At the r²SCAN+rVV10 level, tetragonal CuPtS2 (space group #141) shows a unit-cell volume (Z = 4) of 246.2 Å³. According to DFT (r2SCAN), cubic CaFeSc3 (space group #221) has a unit-cell volume of 125.1 Å³ and a number of formula units Z of 1. At the MACE-MPA-0 (machine-learned potential) level, rhombohedral AlGaLa2O6 (space group #148) shows a unit-cell volume (hexagonal axes) of 349.3 Å³ and a number of formula units Z of 3. At the PET-MAD-S 1.6+D3(BJ) (machine-learned potential) level, monoclinic Al2PSb (space group #8) shows a unit-cell volume of 195.4 Å³ and a number of formula units Z of 2. At the DFT (PBEsol) level, α-BiF3 shows a unit-cell volume of 184.5 Å³, a number of formula units Z of 4 and a volume per atom of 11.53 Å³. At the DFT (PBEsol) level, orthorhombic AlCuZr (space group #74) shows a unit-cell volume (12 atoms) of 190.4 Å³ and a volume per atom of 15.86 Å³. At the HSE06+D3 level, triclinic C16H11IO (space group #1) shows a unit-cell volume (29 atoms) of 327.1 Å³. At the DFT (PBEsol) level, monoclinic ClHK2O (space group #11) shows a unit-cell volume of 205.4 Å³ and a number of formula units Z of 2. At the DFT (r2SCAN) level, zinc-blende BP shows a unit-cell volume (8 atoms) of 93.36 Å³. According to optB88-vdW, hcp Nb (space group P63/mmc) has a unit-cell volume (2 atoms) of 37.63 Å³. According to DFT (PBEsol), InAlO2 (space group R-3m) has a unit-cell volume (hexagonal axes) of 138.9 Å³, a number of atoms in the cell of 12 and a volume per atom of 11.57 Å³. According to DFT (PBEsol), rhombohedral Al4InN2Sb3 (space group #160) has a unit-cell volume (hexagonal axes) of 654.3 Å³, a number of atoms in the cell of 30 and a volume per atom of 21.81 Å³. At the DFT (PBE) level, hexagonal CuLuSi (space group #194) shows a unit-cell volume (Z = 2) of 105.8 Å³ and a volume per atom of 17.63 Å³. According to SevenNet-0 (machine-learned potential), NiAs-type NiTe has a unit-cell volume (Z = 2) of 73.94 Å³ and a volume per atom of 18.48 Å³. At the PET-MAD-S 1.6 (machine-learned potential) level, orthorhombic Ba3CuIr2Rh3Sn6 (space group #22) shows a unit-cell volume of 1453 Å³ and a number of atoms in the cell of 60. According to r²SCAN+SOC, tetragonal Ca2F2Se (space group #139) has a unit-cell volume of 174.7 Å³ and a number of formula units Z of 2.